PBEsol run on RhRb3F6 (P-3m1) finished: unit cell volume (10 atoms) = 220.0 Å³